Simulation summary

When CaYS₂ (space group No. 166) is calculated with r²SCAN, the ħω_p,a is 5.0 eV and the plasma energy along the c axis is 3.9 eV.

We ran r²SCAN on NbPd₂Al (space group No. 123) (at 4 GPa) and found that its lattice parameter a is 2.844 Å, its unit-cell parameter c is 7.312 Å, its volumetric mass density is 9.346 g cm⁻³, its avg. NN distance r_NN is 2.637 Å, its shortest Al–neighbor distance in the first coordination shell is 2.568 Å and its longest center-to-vertex distance in the Al coordination polyhedron is 2.844 Å.

When Te₄AsP₃I₄ (space group No. 156) is calculated with rVV10 (remark: doubtful), the effective mass of electrons is 0.21 m₀.

We ran LAK on TaVSi₂P₂ (space group No. 99) and found that its DOS near E_F (about ±0.4 eV) is 0.215 states/eV per atom.

We ran r²SCAN on the MoRu₅Al₇ (001) surface (space group No. 129) and found that its surface formation energy is 1.35 J m⁻².

We ran r²SCAN on Ti₂PdAl (space group No. 65) and found that its volume-specific absorption cross-section σ_abs/V of a small sphere in H₂O (400–700 nm) is 17 μm²/μm³ and its volume-specific absorption cross-section σ_abs/V of a small sphere in H₂O (700–1350 nm) is 5.0 μm²/μm³.

We ran r2SCAN + SOC on NbCoIr₂ (space group No. 38) and found that its local orbital moment on Co with [0 −0.12 1] as the spin quantisation axis is 0.050 μB and its orbital contribution to the Co magnetic moment with spins oriented along the a axis is 0.046 μB.

When CaMo₂O₄ (space group No. 227) is calculated with r2SCAN+U, the single-crystal elastic constant C11 is 164 GPa, the single-crystal elastic constant C12 is 140 GPa and the single-crystal elastic constant C44 is 41.3 GPa.

When Si4TeS2 (space group Pmn21) is calculated with r2SCAN+rVV10, the volume per atom is 23.7 Å^3/atom.

When Sc₁₁Pd₄In₉ (space group No. 65) is calculated with r²SCAN, the electric field gradient (EFG) V_zz at palladium nuclei is 9.00 ×10²¹ V/m², the Pd quadrupolar asymmetry parameter η_Q is 0.63, the abs(C_Q) for Pd is 144 MHz and the highest nuclear quadrupole resonance frequency of palladium is 40.4 MHz.

We ran r2SCAN+SOC on Ti₂VCu (space group No. 131) and found that its volume per atom is 14.4 Å^3/atom.

When Ba2LuPO6 (space group Fm-3m) is calculated with rSCAN, the volume per atom is 12.7 Å^3/atom.